Simulation summary

Co2Rh3 (C2/m) by r2SCAN meta-GGA => unscreened Drude ħω_p 5.38 eV, minimum Drude plasma frequency over polarization directions 4.59 eV, lowest-energy plasmon 22.47 eV, plasmonic quality factor −ε_1/ε_2 at 633 nm 0.73, fraction of incident sunlight absorbed by an opaque specimen 24 %, visible light transmission (VLT) through a 10 nm film 14 %
BaO (100) on top of NaMgAs (101), coincidence cell 2 by r2SCAN+rVV10 => W_sep 0.871 J m⁻², shortest film–substrate distance 1.98 Å, interface dipole potential -1.57 eV
HgCd3Te4 (P-43m), Te on Hg's site by r2SCAN+rVV10 with HSE06 band edges => zero-phonon line for electron capture in charge state +1 0.76 eV, d_FC (electron capture, initial charge state +1) 0.46 eV, average phonon energy for electron capture in charge state +1 13 meV, lower bound on the HR factor for electron capture at charge +1 34.6, classical barrier height E_b for radiationless electron capture at defect charge +1 0.05 eV
Ba3ZrSn2O9 (P-3m1) by r2SCAN meta-GGA => mean Bader atomic volume of barium 21.9 Å^3, mean Bader atomic volume of zirconium 9.8 Å^3, mean Bader atomic volume of tin 9.6 Å^3, mean Bader atomic volume of oxygen 13.4 Å^3
Sr2Au4ZnSn3 (P-4m2) by r2SCAN meta-GGA => V_zz(Sr) 1.25 ×10²¹ V/m², η of the EFG at Sr 0.19, magnitude of e²qQ/h at the Sr site 9.25 MHz, highest pure quadrupole resonance frequency of strontium 1.54 MHz, V_zz(Zn) 1.15 ×10²¹ V/m², η of the EFG at Zn 0.00
C14 Laves phase TaCo2 by r2SCAN meta-GGA => crystallographic density D_x 12.9 g/cm3; vs lab value: TaCo2 (α, MgZn2 type, P63/mmc): density 12.73 g/cm³ (X-ray density, X-ray diffraction)
Zr2In (Cmcm) by MACE-MPA-0 (machine-learned potential) => elastic constant C44 47.47 GPa, ν (Hill average) 0.290, isotropic aggregate V_P 4.681 km/s, isotropic aggregate V_S 2.545 km/s, Debye characteristic temperature from elastic data 300.0 K
ScNb2B6 (P6/mmm) by PET-MAD-S 1.6 (machine-learned potential) => volume per atom 9.4 A^3/atom
Ca2HfTiO6 (P21/m) by DD-r2SCANH with spin-orbit coupling => calculated energy gap 5.19 eV
CoSb2O4 (P42/m) by r2SCAN+U => V_zz(Co) 9.81 ×10²¹ V/m², η of the EFG at Co 0.27, magnitude of e²qQ/h at the Co site 99.7 MHz, highest pure quadrupole resonance frequency of cobalt 21.2 MHz
tetragonal dimagnesium cobalt pentahydride by r2SCAN meta-GGA => V_zz(Co) -7.81 ×10²¹ V/m², η of the EFG at Co 0.00, magnitude of e²qQ/h at the Co site 79.3 MHz, highest pure quadrupole resonance frequency of cobalt 17.0 MHz
CaCo2F6 (P-31m), T = 300 K by r2SCAN+U => lattice contribution to the thermal conductivity along a within one grain of size 100 nm 4.9 W m⁻¹ K⁻¹, phonon thermal conductivity in the b direction inside one 100 nm grain 4.9 W m⁻¹ K⁻¹, grain-interior phonon thermal conductivity parallel to c at 100 nm grain size 3.6 W m⁻¹ K⁻¹
Dy3GaS6 (Cmc2_1) by a photodiode's simulation (drift-diffusion, with HSE06's gap and AMSET on r2SCAN's bands) => photodiode cut-off frequency 15.33 GHz, bandwidth-efficiency product (BEP) 0.25 GHz, saturation current density J_sat 5189.9 A/cm²
SrBeHf2N4 (Cmcm) by r2SCAN + SOC => magnitude of the valence-band spin splitting 0.00 meV, valence-band spin-splitting coefficient α 0.00 eV Å, CB spin splitting 0.00 meV, spin-splitting parameter α of the conduction band 0.00 eV Å
a-ZrOxNy (O:N = 55:45) by r2SCAN+rVV10 (remark: a learned potential made the glass) => vibrational specific heat (harmonic, T = 500 K) 0.507 kJ/(kg K), vibrational specific heat (harmonic, T = 600 K) 0.523 kJ/(kg K)
YPdF6 (P-1) by r2SCAN meta-GGA (remark: without LO-TO splitting) => highest optical phonon frequency at Γ 583 1/cm